Q: What does r2SCAN give for the Sc-Mg-Pd compound ScMg2Pd2 (C2/m)?
A: The CIELAB lightness is 80, the CIE 1976 a* coordinate is 2, the colour coordinate b* is 11 and the C* (CIELAB color) is 11.

Task: estimate the r2SCAN result for the Y-Zn-Al compound Y4ZnAl3 (P4/mmm).
Answer: CIELAB lightness 82, CIE 1976 a* coordinate 2, colour coordinate b* 2 and C* (CIELAB color) 2

Q: What does r2SCAN give for the Ca-Pt-Bi compound CaPtBi (Pnma)?
A: The CIELAB lightness is 74, the CIE 1976 a* coordinate is 0.00, the colour coordinate b* is 2 and the C* (CIELAB color) is 2.

Q: What does r2SCAN give for Sc4Ni2PdZn (R-3m)?
A: The CIELAB lightness is 69, the CIE 1976 a* coordinate is -3, the colour coordinate b* is 1 and the C* (CIELAB color) is 3.

Q: What does r2SCAN give for the Sr-Pd-Au-Ga compound Sr2PdAu3Ga4 (P-4m2)?
A: The CIELAB lightness is 87, the CIE 1976 a* coordinate is -3, the colour coordinate b* is 7 and the C* (CIELAB color) is 8.

Task: estimate the r²SCAN+rVV10 result for Hf2Te3 (R-3).
Answer: CIELAB lightness 66, CIE 1976 a* coordinate -3, colour coordinate b* 3 and C* (CIELAB color) 4

Task: estimate the r2SCAN result for Zr2ZnSi2 (zirconium zinc silicide) (C2/m).
Answer: CIELAB lightness 76, CIE 1976 a* coordinate 0.00, colour coordinate b* 3 and C* (CIELAB color) 3

Task: estimate the r2SCAN result for the Ca-Au-Zn compound CaAu2Zn10 (Fmmm).
Answer: CIELAB lightness 88, CIE 1976 a* coordinate 1, colour coordinate b* 5 and C* (CIELAB color) 5

Q: What does r2SCAN give for the Sr-Pd-In compound Sr2Pd3In (P63/mmc)?
A: The CIELAB lightness is 75, the CIE 1976 a* coordinate is 5, the colour coordinate b* is -2 and the C* (CIELAB color) is 6.

Task: estimate the r2SCAN result for DySe2 (dysprosium selenide) (P4/nmm).
Answer: CIELAB lightness 63, CIE 1976 a* coordinate 17, colour coordinate b* 23 and C* (CIELAB color) 29

Task: estimate the r2SCAN result for Y2Pd14B5 (yttrium palladium boride) (I41/amd).
Answer: CIELAB lightness 79, CIE 1976 a* coordinate 0.00, colour coordinate b* 5 and C* (CIELAB color) 5

Q: What does r2SCAN give for the La-Au-Ga-Al compound La2AuGaAl6 (P4mm)?
A: The CIELAB lightness is 81, the CIE 1976 a* coordinate is 1, the colour coordinate b* is 2 and the C* (CIELAB color) is 3.

Task: estimate the r2SCAN result for the Sr-Pd-Ag compound SrPdAg3 (P21/m).
Answer: CIELAB lightness 80, CIE 1976 a* coordinate 5, colour coordinate b* 9 and C* (CIELAB color) 10

Task: estimate the r2SCAN result for Ni3Te4Se2 (C2/m).
Answer: CIELAB lightness 83, CIE 1976 a* coordinate 0.00, colour coordinate b* 6 and C* (CIELAB color) 6

Task: estimate the r2SCAN result for the Ag-In-Ga compound AgInGa6 (Pmm2).
Answer: CIELAB lightness 93, CIE 1976 a* coordinate -1, colour coordinate b* 0.00 and C* (CIELAB color) 1

Task: estimate the r2SCAN result for the Hf-Ni-Pt compound Hf2Ni6Pt (C2/m).
Answer: CIELAB lightness 80, CIE 1976 a* coordinate 2, colour coordinate b* 0.00 and C* (CIELAB color) 2